DFT results

amorphous B62N29C9 at 3.236 g/cm³ by r²SCAN+rVV10 (remark: a learned potential made the glass; the glass is under strong stress) → isotropic pressure 27.5 GPa
a-BC (atomic ratio B:C = 15:85, 3.274 g/cm3) by r²SCAN+rVV10 (remark: a learned potential made the glass; the glass is under strong stress) → isotropic pressure 25.4 GPa
a-SiCN:H (53 at.% Si, 30 at.% C, 7 at.% N and 10 at.% H, 2.502 g/cm3) by r²SCAN+rVV10 (remark: a learned potential made the glass) → isotropic pressure -4.5 GPa
a-C:H (75 at.% C and 25 at.% H, 1.807 g/cm3) by r²SCAN+rVV10 (remark: a learned potential made the glass) → isotropic pressure 0.2 GPa
a-SiCN:H (58 at.% Si, 8 at.% C, 29 at.% N and 5 at.% H, 2.353 g/cm3) by r²SCAN+rVV10 (remark: a learned potential made the glass) → isotropic pressure -4.1 GPa
a-Si:H (91 at.% Si and 9 at.% H, 2.272 g/cm3) by r²SCAN+rVV10 (remark: a learned potential made the glass) → isotropic pressure 0.7 GPa